* CsPmCr2O8 [No. 164]: r²SCAN conduction-band density-of-states effective mass 3.0 mₑ, effective DOS N_c (T = 300 K) 1.3e+20 cm⁻³, energy difference between the first and second conduction bands 0.00 eV, hole eff. mass 4.5 mₑ, DOS effective mass m*_DOS (holes) 6.6 mₑ, effective density of states in the valence band at 300 K 4.2e+20 cm⁻³
* YSn3S6 [No. 11]: r²SCAN DOS at E_F 0.28 per eV per atom
* Pr5GeSi2 [No. 140]: r2SCAN, for the best-conducting or the mean polarisation (remark: above a zero of ε1 at 1.22 eV that is too damped to count) lowest plasmon energy for the most conductive or the average polarisation 13.51 eV
* phosphoric acid [No. 14]: r²SCAN formation enthalpy -1.61 eV per atom; vs experiment: formation enthalpy = -1284.4 kJ/mol (298 K)
* BiCoF6 [P-1]: HSE06 maximum absolute site-projected moment within Co spheres 3.22 μB
* HgCu4 [No. 87], +2% uniaxial strain along [110]: PET-OMat-S (machine-learned potential) lowest q = 0 optical phonon frequency ν_opt (minus sign if imaginary) 94.29 cm⁻¹
* BaLaAgTe3 [Cmcm]: r2SCAN+rVV10 stiffness coefficient c44 3.5 GPa, stiffness coefficient c55 21.1 GPa, stiffness coefficient c66 30.0 GPa
* AgSnTe2 [R-3m]: r2SCAN+rVV10 V/N 27.2 Å³ per atom
* Ti6Zn4AlCd [No. 12]: PET-OMat-S (machine-learned potential) V/N 16.2 Å³ per atom
* Sb2OSe2 [No. 36], 121Sb Mössbauer spectroscopy: r²SCAN mean isomer shift δ with respect to InSb -7.03 mm/s
* Cd4Sn2S3Se3 [No. 8]: TM DOS near E_F (about ±0.4 eV) 0.129 states/eV per atom
* UPdSn [P63/mmc], (10-10) surface, 8.5 Å film: r²SCAN surface formation energy 1.26 J m-2
* barium pyrovanadate [No. 12], free holes: r2SCAN + SOC thermopower at 300 K for a doping level of 1e+18 cm⁻³ 699 uV/K, thermopower at 300 K for a doping level of 1e+19 cm⁻³ 501 uV/K, thermopower at 300 K for a doping level of 1e+20 cm⁻³ 307 uV/K, thermopower at 300 K for a doping level of 1e+21 cm⁻³ 135 uV/K
* LaRhPdAl2 [No. 129]: r²SCAN V/N 19.2 Å³ per atom
* AgCu2PS4 [No. 31], N atom occupying a S lattice site (N_S), site 2a at 0 0.13 0.59, in the growth that favours it most: r2SCAN with HSE06 band edges (remark: further charges may be stable) midgap formation energy 1.49 eV
* OsGe [No. 198]: optB88-vdW formation enthalpy 0.28 eV per atom
* YInS3 [No. 11]: r2SCAN and r2SCAN+rVV10 highest polar LO phonon frequency 409 cm⁻¹
* MgCrO3 [No. 2]: HSE06 optical permittivity ε_opt 4.87, n 2.21, birefringence 0.373, reflectance in the transparent region below the gap 0.142, electronic polarizability 6.60 Å³ per formula unit
* Ba13Sn8Si6As22 [No. 121], As-site vacancy (V_As), site 8i at 0.17 0.17 0.97, in the growth that favours it most: r2SCAN+rVV10 with HSE06 band edges defect formation energy ΔH_D,q (q = +1, E_F = E_V) 0.52 eV, defect formation energy ΔH_D,q (q = 0, E_F = E_V) 1.48 eV, defect formation energy ΔH_D,q (q = -1, E_F = E_V) 2.19 eV
* cubic lanthanum oxide [No. 206], n-type conduction: r2SCAN + SOC thermopower at 300 K for a doping level of 1e+18 cm⁻³ -446 uV/K, thermopower at 300 K for a doping level of 1e+19 cm⁻³ -252 uV/K, thermopower at 300 K for a doping level of 1e+20 cm⁻³ -93 uV/K
* Zr4N3 [No. 139]: r²SCAN bulk modulus B_0 217 GPa
* Y4B3 [No. 51]: PET-OMat, harmonic, on a structure that the potential relaxed and DFT didn't MLIP-predicted lowest ω_opt(Γ) (< 0 if imaginary) 14 cm⁻¹, highest zone-centre mode wavenumber from an ML force field neglecting LO/TO splitting 700 cm⁻¹, lowest phonon frequency at cell-doubling wavevectors from a machine-learning potential (negative if imaginary) 6 cm⁻¹, MLIP minimum phonon frequency ω_min (negative if imaginary, otherwise 0) 0 cm⁻¹, highest phonon wavenumber calculated with a machine-learning force field 700 cm⁻¹, MLIP-predicted mean phonon wavenumber 290 cm⁻¹
* 3C-Ag(110) grown on cubic RuAl(110): r2SCAN+rVV10 W_sep 2.73 J m-2, shortest distance across the interface 2.64 Å, ΔΦ (film relative to the substrate) -0.684 eV
* SrZn(SeO4)2 [No. 148], at 300 K: r²SCAN single-grain lattice thermal conductivity κ_l (a axis, 100 nm grain) 1.2 W/(m K), b-axis lattice thermal conductivity of a single 100 nm grain 1.2 W/(m K), c-axis lattice thermal conductivity of a single 100 nm grain 1.0 W/(m K)